Bi4 Mg1 Te7 (P3̄m1, No. 164)
functional: optB86b-vdW
cell volume V: 400.2 Å³
number of atoms in the cell: 12

HgSiS3 (Pnma)
functional: r²SCAN
volume of the conventional unit cell (Z = 4): 496.0 Å³

Pb4 S1 Se2 Te1 (R3m, No. 160)
functional: r²SCAN+rVV10+SOC
conventional cell volume (hexagonal axes): 703.2 Å³
number of formula units Z: 3

LaYV2O6 (P21/m)
functional: r²SCAN
unit-cell volume (20 atoms): 233.6 Å³

Au1 Cu1 Ge2 Lu2 (P3m1, No. 156)
functional: AM05
volume of the conventional unit cell (Z = 1): 110.6 Å³
volume per atom: 18.43 Å³

BiTe (P4/mmm)
functional: r²SCAN
volume of the unit cell (Z = 1): 67.29 Å³

Al2 Au3 Mg4 Pd1 (C2, No. 5)
functional: r²SCAN
unit cell volume: 367.2 Å³
number of formula units Z: 2

AgCuGa2O4 (P-6m2)
functional: HSE06
cell volume V (8 atoms): 92.08 Å³